Simulation summary

LiTlBa2Mg4Cr2O8(PO4)4 [R3] was studied in r2SCAN meta-GGA, where its total magnetic moment per formula unit equals 0.00 μB.
Within r2SCAN+rVV10, In2SbS [P4/mmm] is found to have a magnetic moment of 0.00 μB per formula unit.
Mn2CoNiP2 [Pmn21] was studied in DFT (PBEsol) (remark: another spin order may be lower), where its net magnetic moment equals 5.08 μB/formula unit.
double perovskite Gd2MgIrO6 was studied in r2SCAN meta-GGA, where its net magnetic moment equals 13.0 μB/formula unit.
CeSn [Pm-3m] was studied in BLYP (remark: another spin order may be lower), where its net moment equals 1.22 μB/formula unit.
andradite garnet Ca3Fe2Si3O12 was studied in rVV10 (remark: in its own antiferromagnetic order), where its magnetic moment per formula unit equals 0.00 μB.
Cu2CoSn [Cmcm] was studied in r2SCAN meta-GGA (remark: doubtful; another spin order may be lower), where its net moment m per formula unit equals 1.55 μ_B.
Within r2SCAN+rVV10, BaOsCl6 [P-1] is found to have a magnetic moment of 0.00 μB/formula unit.
CrRuSbO7 [Pc] was studied in r2SCAN+U+rVV10, where its net magnetic moment equals 2.56 μB/formula unit.
Within r2SCAN meta-GGA, FeBe3 [I4/mmm] is found to have a magnetic moment per formula unit of 0.00 μB.
Within HSE12, Pt3Ni [Pmmm] is found to have a magnetic moment of 2.60 μB/formula unit.
Within r2SCAN meta-GGA, Li2PdSn [F-43m] is found to have a magnetic moment per formula unit of 0.00 μB.
AgInSe2 (silver indium selenide) [R-3m] was studied in r2SCAN+rVV10, where its total magnetic moment equals 0.00 μB per formula unit.
Within r2SCAN meta-GGA, LaSnSbP [P4/nmm] is found to have a magnetic moment of 0.00 μB per formula unit.
Within r2SCAN meta-GGA, WCoIr2 [Cmcm] is found to have a net moment m per formula unit of 0.00 μ_B.
Rb3Zn3H2F7 [Pmmm] was studied in r2SCAN+rVV10, where its magnetic moment per formula unit equals 0.00 μB.